First-principles data

| formula | space group | method | remark | result |
|---|---|---|---|---|
| NbMo2ReS8 | P-6m2, #187 | PBEsol | - | magnetic moment 0.38 μB/formula unit |
| SbAsCl5F3 | Cm, #8 | r²SCAN+D4 | - | total magnetic moment 0.00 μB per formula unit |
| HoRu2Si2 | I4/mmm, #139 | PBEsol | other calculations of this phase find no net moment | net magnetic moment 3.76 μB/formula unit |
| NiRh2S4 | Fd-3m | r2SCAN | - | net moment 0.00 μB/formula unit |
| Ca2MgAs2 | Cmc21, #36 | HSE06 | - | total spin moment 0.00 μB per formula unit |
| Cu3AgP8 | P-1 | HSE06 | - | total spin moment 0.00 μB per formula unit |
| Sr2Mn2OS2F2 | I4/mmm, #139 | vdW-DF2 | - | net moment 0.00 μB/formula unit |
| HfZrSeS5 | Pm, #6 | r²SCAN+rVV10 | - | net moment per formula unit 0.00 μB |
| Mn2ZnAu3 | Cmmm, #65 | LDA | - | magnetic moment per formula unit 0.00 μB |
| La2V5Sb3 | Amm2, #38 | r²SCAN+rVV10 | the magnetic order is undecided | total spin moment 0.46 μB/formula unit |
| Th7Rh3 | P63mc | HSEsol | - | magnetic moment 0.00 μB per formula unit |
| Li5Mn2Fe3O10 | P-1, #2 | r²SCAN+U | - | magnetic moment 0.00 μB per formula unit |